Calculated properties

In1 O6 Y3 [R-3, No. 148], O$_\text{i}$ defect; r2SCAN with HSE06 band edges; zero phonon line (hole capture at charge -1) 2.65 eV; relaxation energy (hole capture at charge -1) 2.23 eV
Al (100)/CdZnTe$_2$ (100) [zincblende (110)] interface, lattice match 3; r2SCAN+rVV10 (remark: this method failed a lab check: work of separation); work of separation 0.562 J/m²
Mg1 Mn2 O4 [Cm, No. 8], (110) face, terminated by half a layer of Mn, with Mn and 4 O beneath, from the bulk band edges; r2SCAN+U; surface ionization energy 3.40 eV
Sr2AuSb [Fm-3m]; DFT-r2SCAN; density 6.69 g/cm³; cohesive energy 3.46 eV/atom
Ca4Bi3 [I-43d]; r2SCAN+rVV10; bulk modulus 39 GPa
K3 Sb1 Tb2 Te6 [C2/m, No. 12]; r2SCAN+rVV10; nearest neighbours (Sb–Te) 3.08 Å; nearest neighbours (Tb–Te) 3.10 Å; nearest neighbours (K–Te) 3.48 Å
O6 Ru1 Sb2 [P4$_2$/mnm, No. 136]; DFT-r2SCAN; shear modulus 86.1 GPa; Young's modulus 225 GPa; Poisson ratio 0.30; density 6.98 g/cm³; hydrostatic bulk modulus 189 GPa; universal anisotropy index 2.5
Dy1 In1 Pt1 [P-62m, No. 189]; DFT-r2SCAN; resistivity times mean free path along worst axis 23.7 ×10⁻¹⁶ Ω m²
Nb1 Ti1 V1 W1 [F-43m, No. 216], +0.75% equibiaxial strain in (001); DFT-PBEsol; lowest optical phonon at the zone centre (negative if imaginary) 162.1 cm⁻¹
Al2 Mg1 N2 [R-3m, No. 166]; DFT-HSE06; calculated least direct gap 2.37 eV
C$_{13}$H$_{10}$N$_2$O$_6$S [P-1, No. 2]; r2SCAN+rVV10; electrons per atom (filled shells, N 2p) 2.9; band centre from the valence band top (filled shells, N 2p) -6.46 eV; electrons per atom (filled shells, S 3p) 1.5; band centre from the valence band top (filled shells, S 3p) -7.51 eV
melt-quenched amorphous Hf$_{0.31}$Zr$_{0.29}$La$_{0.21}$Ti$_{0.19}$O$_{1.9}$; r2SCAN+rVV10 (remark: a learned potential made the glass); harmonic heat capacity (100 K) 0.154 J/(g K); harmonic heat capacity (150 K) 0.232 J/(g K); harmonic heat capacity (200 K) 0.292 J/(g K); harmonic heat capacity (250 K) 0.336 J/(g K); harmonic heat capacity (300 K) 0.368 J/(g K); harmonic heat capacity (400 K) 0.409 J/(g K)
In1 La1 Pt1 Rh1 [P-3m1, No. 164]; DFT-r2SCAN; volume 21.5 Å³ per atom
Ga7AsSb6 [R3m]; DFT-r2SCAN; formation energy -0.25 eV per atom
Ge2 La1 Nb1 Ti1 [I-4m2, No. 119]; DFT-r2SCAN; resistivity times mean free path along worst axis 36.6 ×10⁻¹⁶ Ω m²
Cu1 Sb1 Se1 [Pmn2$_1$, No. 31]; vdW-DF-cx; density 6.98 g/cm³; energy above competing phases 46 meV/atom; states at Fermi level 0.35 per eV per atom